DFT results

Calculations on monoclinic Ga$_7$BN$_8$ (Cm, #8) with r2SCAN (remark: without LO-TO splitting) yield a maximum zone-center phonon frequency (no LO-TO splitting) of 770 cm^-1.
Calculations on orthorhombic Ba$_3$Pd$_3$In$_8$ (Immm, #71) with r2SCAN yield a ⟨q$_{Bader}$⟩(Ba) of 1.23 e, a ⟨q$_{Bader}$⟩(Pd) of -0.82 e and a ⟨q$_{Bader}$⟩(In) of -0.15 e.
Calculations on ScTi2InC (P4/mmm) with r2SCAN yield an ω$_p$ of 2.81 eV, a square root of the mean-square Fermi velocity of 3.17 ×10⁵ m/s, a resistivity–mean free path product (ρλ) of 20.3 ×10⁻¹⁶ Ω m², a minimum unscreened plasma frequency of 2.35 eV, a largest intraband plasma frequency of 3.01 eV and an electrical resistivity times electron mean free path (ρ·λ) for transport along the best axis of 17.1 ×10⁻¹⁶ Ω m².
Calculations on Ti6Ir5Cu (Cmmm) with r2SCAN yield a Fermi-level density of states g(E$_F$) in the presence of SOC of 0.79 per eV per atom and a spin-orbit-corrected cohesive energy E$_{coh}$ of 6.12 eV atom⁻¹.
With r2SCAN, we obtain for monoclinic ScPdAu$_4$ (C2/m, #12) a real part of the dielectric constant at a wavelength of 633 nm of 0.10 and an Im(ε) at 633 nm of 16.
With r2SCAN+rVV10 shifted to the HSE06 gap, we obtain for KLa5C2Cl10 (P21/c) a static refractive index n(0) of 2.09, a high-frequency dielectric constant of 4.37, a refractive index n (λ = 589 nm) of 2.26, an optical anisotropy Δn in the long-wavelength limit of 0.209, a Δn at 589 nm of 0.359 and an Abbe coefficient of 5.3.
As measured, MgWO4 (P2/c) has a density of 6.89 g/cm³. Calculations on MgWO4 (C2/c) with r2SCAN+rVV10 yield an a-axis length of 6.269 Å, a lattice parameter b of 12.00 Å, a c lattice constant of 4.829 Å, a mass density of 6.460 g/cm³, a nearest-neighbor distance averaged over all atoms of 1.845 Å and a lattice parameter β (conventional cell) of 129.6 °.
With PBEsol, we obtain for Pt3Cu (I4/mmm) a volume per atom of 14.2 Å3/atom.
With r2SCAN+rVV10, we obtain for Hg3TeS2 (Fdd2) a volume per atom of 28.4 Å3/atom.
Calculations on tetragonal ZrZnAl$_2$ (P4/mmm, #123) with r2SCAN yield a Zn NQCC (absolute value) of 13.9 MHz, a position of the highest-frequency peak in the zinc NQR spectrum of 4.18 MHz, a V$_{zz}$ at the Al nucleus of 2.74 ×10²¹ V/m², an asymmetry parameter of the electric field gradient at Al of 0.02, an Al NQCC (absolute value) of 9.71 MHz and a position of the highest-frequency peak in the aluminum NQR spectrum of 2.91 MHz.
With EAM (force field), we obtain for B2 NiAl (Pm-3m) (+1.5% shear strain between [110] and [001]) a strain-induced change in total energy of 0.969 meV per atom and a shear stress σ$_s$ of 1.823 GPa.
With derived from displacements and Berry phases for the dielectric response (r2SCAN+U), we obtain for monoclinic Ca$_3$Fe$_7$Si$_6$O$_{24}$ (C2, #5) a mean infrared-active phonon frequency of 107 cm^-1.
Calculations on holes in HoB2C2 (P4/mbm) with HSE06 yield a 900 K Seebeck coefficient when doped to 1e+18 carriers per cubic centimeter of -12 μV/K, a 900 K Seebeck coefficient when doped to 1e+19 carriers per cubic centimeter of -12 μV/K, a 900 K Seebeck coefficient when doped to 1e+20 carriers per cubic centimeter of -12 μV/K and a 900 K Seebeck coefficient when doped to 1e+21 carriers per cubic centimeter of -13 μV/K.
With HSE06+D3, we obtain for KDyTe2 (R-3m) (remark: 4f moments left out) a magnetic moment of 0.00 μ_B/atom.
Experimentally, unstrained AlP (zincblende, F-43m) has a smallest direct gap of 3.63 eV (at zone centre, extrapolated to 0 K). Calculations on tetragonal AlP (P4$_2$/mnm, #136) (biaxial ε$_∥$ = +3%, (100) plane) with HSE06 yield a theoretical E$_g$ (direct) of 2.104 eV.
With r2SCAN, we obtain for tetragonal Cu$_3$Be (P4/mmm, #123) (remark: −1.30 eV on another face) a F adsorption energy (r2SCAN) of -0.647 eV.
With r2SCAN with spin–orbit coupling, we obtain for electron transport in rhombohedral LaLuO$_3$ (R-3, #148) a 600 K Seebeck coefficient when doped to 1e+18 carriers per cubic centimeter of -584 μV/K, a 600 K Seebeck coefficient when doped to 1e+19 carriers per cubic centimeter of -389 μV/K, a 600 K Seebeck coefficient when doped to 1e+20 carriers per cubic centimeter of -215 μV/K and a 600 K Seebeck coefficient when doped to 1e+21 carriers per cubic centimeter of -116 μV/K.
Calculations on monoclinic Mg$_3$H$_5$F (P2/m, #10) with r2SCAN yield a first-neighbor distance r(Mg–H) of 1.93 Å and a first-neighbor distance r(Mg–F) of 1.98 Å.
Calculations on triclinic C$_{12}$H$_9$ClN$_4$OS (P-1, #2) with r2SCAN+rVV10 yield a shear modulus G of 5.2 GPa, a modulus of elasticity of 13.8 GPa, a Poisson ratio (ν) of 0.33, a mass density of 1.65 g/cm³, a bulk modulus B of 12.3 GPa and an elastic anisotropy index Aᵁ of 7.8.
With r2SCAN, we obtain for monoclinic Pd$_2$CuAu$_2$ (C2/m, #12) a ⟨q$_{Bader}$⟩(Pd) of -0.02 e, a ⟨q$_{Bader}$⟩(Cu) of 0.38 e and a ⟨q$_{Bader}$⟩(Au) of -0.17 e.
With r2SCAN, we obtain for the (130) surface of SrCa2O3 (Immm) a surface energy per unit area of 0.70 J m⁻².
With r2SCAN+rVV10, we obtain for orthorhombic K$_3$TlPo$_2$ (Ibam, #72) a Bader volume averaged over K sites of 25.3 Å^3, a Bader volume averaged over Tl sites of 37.3 Å^3 and a Bader volume averaged over Po sites of 67.4 Å^3.
With r2SCAN, we obtain for a tetragonal ScNiGa$_5$(112) slab (P4/mmm, #123) (spin-restricted) a workfunction of 4.46 eV.
With r2SCAN+rVV10, we obtain for RaPrCuS3 (Cmcm) (remark: 4f levels left out) a ΔE$_{hull}$ of 0.0 meV per atom, a mass density of 5.78 g/cm³ and a formation energy per atom including spin-orbit coupling of -1.903 eV atom⁻¹.